DFT results

Li5SbO5 (#12) was studied in r2SCAN+rVV10, where its net magnetic moment equals 0.00 μB/formula unit.
TaWC (#156) was studied in DFT (PBE), where its total magnetic moment equals 0.00 μB per formula unit.
Within r2SCAN meta-GGA, MgRhIr2O8 (Immm) is found to have a magnetic moment of 0.00 μB/formula unit.
Within r2SCAN meta-GGA, HfZr2Ni2 (#12) is found to have a magnetic moment of 0.00 μB/formula unit.
Within r2SCAN meta-GGA, NaMgH3 (Pnma) is found to have a total magnetic moment per formula unit of 0.00 μB.
Within HSE06 hybrid DFT, HgCd2F6 (#139) is found to have a net moment per formula unit of 0.00 μB.
CuSbSe (#60) was studied in r2SCAN meta-GGA, where its magnetic moment equals 0.00 μB per formula unit.
Within r2SCAN meta-GGA, Tl2Zn3S4 (Ibam) is found to have a net magnetic moment of 0.00 μB/formula unit.
Within r2SCAN+U, Ba3Fe2Ga2Al2O12 (#4) is found to have a total spin moment of 0.00 μB per formula unit.
Sc3TiNi4 (#123) was studied in r2SCAN meta-GGA, where its magnetic moment per formula unit equals 0.00 μB.
Cu2NiGeS4 (#42) was studied in DFT (PBEsol) (remark: doubtful), where its net magnetic moment equals 0.43 μB per formula unit.
Within r2SCAN meta-GGA, Ru2NbO6 (#113) is found to have a total magnetic moment per formula unit of 0.00 μB.
Within r2SCAN+rVV10, PrHgSn2 (#123) (remark: 4f moments left out) is found to have a net magnetic moment of 0.00 μB/formula unit.
BaSr2Re2O9 (R-3m) was studied in r2SCAN meta-GGA, where its magnetic moment equals 0.00 μB per formula unit.
ilmenite TiNiO3 was studied in DFT (PBE) (remark: other calculations of this phase find no net moment), where its total magnetic moment per formula unit equals 2.0 μB.
VFeGaC (#164) was studied in HSE06 hybrid DFT (remark: other calculations of this phase find no net moment), where its total spin moment per formula unit equals 2.21 μB.
CaMnBiBr (#25) was studied in r2SCAN meta-GGA (remark: not the ground state), where its total spin moment equals 5.00 μB per formula unit.
Rb2Ni3GeF12 (#166) was studied in PBE+U (remark: another spin order may be lower), where its net moment equals 2.00 μB/formula unit.
Within r2SCAN+U+rVV10, Ni(BF4)F (#85) is found to have a magnetic moment of 0.00 μB per formula unit.
Within r2SCAN meta-GGA, Hf6MnBi2 (#189) is found to have a total spin moment per formula unit of 0.00 μB.
SrSiO2(OH)2 (P4bm) was studied in r2SCAN meta-GGA, where its magnetic moment equals 0.00 μB per formula unit.
Within r2SCAN meta-GGA, SrCa3Mg (Pm-3m) is found to have a total spin moment of 0.35 μB per formula unit.
Within r2SCAN meta-GGA, Na3ReH6 (#225) (remark: another spin order may be lower) is found to have a net moment of 2.0 μB/formula unit.
Tl2ZnTe4 (#122) was studied in r2SCAN+rVV10, where its total magnetic moment equals 0.00 μB/formula unit.
Rb3Ba2Cu2 (#187) was studied in r2SCAN meta-GGA, where its total magnetic moment per formula unit equals 0.00 μB.
Ba3Hf2SbO9 (#156) was studied in r2SCAN meta-GGA, where its total spin moment equals 0.00 μB/formula unit.
Within r2SCAN meta-GGA, Sm3AuO6 (#2) (remark: 4f moments left out) is found to have a total spin moment per formula unit of 0.00 μB.
Within PBE+U, Fe2GaO4 (Imma) (remark: other calculations of this phase find no net moment) is found to have a total spin moment of 1.00 μB per formula unit.
NdTiO2N (P212121) was studied in HSE06+D3 (remark: 4f moments left out), where its total magnetic moment per formula unit equals 0.00 μB.
VSn2SSe5 (P3m1) was studied in rev-vdW-DF2 (remark: another spin order may be lower), where its magnetic moment equals 1.10 μB/formula unit.
Within r2SCAN meta-GGA, K2Ag3Pb2O6 (#162) is found to have a net magnetic moment of 0.00 μB/formula unit.
Within PBEsol+SOC, Ni2PtFe (#123) is found to have a total magnetic moment of 4.70 μB/formula unit.